First-principles data

compound; symmetry; theory; remark; magnetic moment [μB per atom]
Hf3B; #187; r2SCAN; -; 0.00
Hg3K6F14; #143; r2SCAN; -; 0.09
SnIn4Pt3; #166; r²SCAN+rVV10; -; 0.00
Ni3Fe2Mn5; #123; OFR2; -; 2.00
TiFeNaS3; #11; r2SCAN; -; 0.00
NiCeTlSe3; #11; r²SCAN+rVV10; -; 0.00
LiFeAl4O8; F-43m; r²SCAN+U; -; 0.00
La2PaPuN6; P21/c; r2SCAN; -; 0.00
Pd5MnMg4; #123; LDA; not the ground state; 0.43
Cr2S3O12; #148; BLYP; in its own antiferromagnetic order; 0.00
Zr3FeIr2; Cmmm; r2SCAN; -; 0.23
LaSmSiO5; P21/c; r²SCAN+rVV10; 4f moments left out; 0.00
CrLaSbO6; #9; r²SCAN+U; -; 0.00
CoNa5F8; #65; r²SCAN+U; -; 0.29
Mg3BiO5; #194; r²SCAN+rVV10; -; 0.00
MgPuBr6; P-31m; r²SCAN+rVV10; -; 0.00